DFT results

Calculations on InSbSeS2 [#62] with r²SCAN+rVV10 yield a theoretical VBM–CBM gap of 1.6 eV.
With HSE, we obtain for NpP2S6 [P42/m] a theoretical VBM–CBM gap of 1.8 eV.
With SOGGA, we obtain for LaLu2Co2B2O3 [#139] (same cell size and shape as LaY2Co2B2O3) a theoretical VBM–CBM gap of 0.0 eV.
Calculations on the calcium manganese gallium selenide Ca2MnGaSe5 [#36] with r²SCAN yield a theoretical VBM–CBM gap of 0.0 eV.